Calculated properties

YVO4(110) (zircon type) covered by Ir(111) by r2SCAN+rVV10 (remark: this method failed a lab check: a work of adhesion's change between two substrates) -> work of separation 1.02 J/m², work of adhesion (at most twice the metal's surface energy) 1.02 J/m², contact angle 130 degrees
Sc2RuGe (space group P4/mmm) by r2SCAN -> quadrupole coupling size (Ru) 13.7 MHz, highest NQR line (Ru) 4.11 MHz, field gradient Vzz (Ge) -3.45 ×10²¹ V/m², field gradient's asymmetry (Ge) 0.00, quadrupole coupling size (Ge) 16.3 MHz, highest NQR line (Ge) 2.72 MHz
ScRhPt2 (space group P4/mmm), +2% [100] uniaxial strain, lateral dimensions fixed by HISS -> lowest optical phonon at the zone centre (negative if imaginary) 121.0 cm⁻¹
Y4W2Si3C3 (space group C2/c) by r2SCAN -> band centre from the Fermi level (filled shells, C 2p) -3.48 eV
LiTl3U2Se6 (space group C2/m) by HSE06 -> computed least direct gap 1.87 eV
AgGaS2 (space group Pna2_1), Eu_Ag defect, in the growth environment that most promotes this defect by r2SCAN with HSE06 band edges (remark: further charges may be stable) -> formation energy with Fermi level at valence band top (charge +2) 0.02 eV, formation energy with Fermi level at valence band top (charge +1) -0.09 eV
BaMg2Ir (space group Cmcm) by r2SCAN -> states at Fermi level with spin-orbit coupling 0.58 per eV per atom
monoclinic CuNb2O6 (space group P21/c) by r2SCAN -> energy of formation -2.4 eV per atom
KCe3S6 (space group P2_1/m) by r2SCAN+rVV10 -> magnetisation 0.001 T, spin polarisation at Fermi level 0.0 %
Sr4Al2TaNbO12 (space group P4/mmm) by r2SCAN with the gap of HSE06, with independent particles -> film's extinction coefficient k at 193 nm 1.11, film's refractive index n at 193 nm 2.39
LuSc3O6 (space group R-3) by HSE06 -> onset of strong absorption (10 per μm) 6.315 eV, reflectance at 589 nm 9.913 %, refractive index at 589 nm 1.919, extinction coefficient at 589 nm 0.000, refractive index at 193 nm 2.626, extinction coefficient at 193 nm 0.234
PtCu2 (space group Fm-3m) by SCAN -> volume 15 Å³ per atom